Computed values

OFR2 run on Sr4SnTe5 (R-3m) finished: conventional cell volume (hexagonal axes, Z = 3) = 1062 Å³
r2SCAN meta-GGA run on Ta2Ru3 (C2/m) finished: cell volume = 154.0 Å³, number of formula units Z = 2
optPBE-vdW run on Ag2Ga2SSe3 (C2) finished: cell volume = 399.4 Å³, number of atoms in the cell = 16
r2SCAN+rVV10 run on CuTh2Te6 (P21/m) finished: unit cell volume = 561.2 Å³, number of atoms in the cell = 18, volume per atom = 31.18 Å³
DFT (PBEsol) run on bcc elemental barium finished: unit cell volume = 116.4 Å³, number of atoms in the cell = 2
DFT (PBEsol) run on K2VBr6 (C2/m) finished: conventional cell volume (18 atoms) = 525.9 Å³, volume per atom = 29.22 Å³
LAK run on Cs4BiSbO5 (Cm) finished: unit cell volume = 619.2 Å³, number of formula units Z = 2
DFT (PBEsol) run on Cs2Rb2Ag3AuS2Se2 (P1) (remark: doubtful: it relaxed to a cell whose proportions differ from the given one's by over 8%) finished: unit cell volume = 433.0 Å³, number of atoms in the cell = 12
DFT (PBEsol) run on ZrSn3O8 (P2) finished: unit cell volume (12 atoms) = 144.5 Å³
r2SCAN meta-GGA run on Sr2Pd2In (C2/c) finished: unit cell volume (Z = 4) = 514.0 Å³, volume per atom = 25.70 Å³
SevenNet-l3i5 (machine-learned potential) run on Hf2Sn2S7Se (Cm) finished: volume of the conventional unit cell = 586.8 Å³, number of formula units Z = 2
PET-OMat-S (machine-learned potential) run on CoNiAl2 (Pmma) finished: volume of the unit cell = 94.67 Å³, number of atoms in the cell = 8, volume per atom = 11.83 Å³
SevenNet-l3i5 (machine-learned potential) run on Fe5CoNi4 (Cmmm) finished: unit cell volume (20 atoms) = 225.4 Å³
r2SCAN meta-GGA run on Co4PtZn4 (I4/mmm) finished: cell volume (Z = 2) = 227.0 Å³
HSE12 run on CaZrSb2 (R3m) finished: cell volume (hexagonal axes, 12 atoms) = 342.4 Å³, volume per atom = 28.53 Å³
GFN1-xTB (tight binding) run on ZnGa6SiN8 (Pm) finished: volume of the unit cell (Z = 1) = 203.8 Å³